First-principles data

Task: estimate the the Wannier-Mott model (on r²SCAN's masses and permittivity) result for LiAlC (F-43m) (remark: by the Wannier-Mott model).
Answer: computed electron–hole binding energy counted in the optical gap E_opt 0.07 eV

Q: What does the Wannier-Mott model (on r²SCAN's masses and permittivity) give for CsAgH2 (I-42d) (remark: by the Wannier-Mott model)?
A: The computed electron–hole binding energy counted in the optical gap E_opt is 0.10 eV.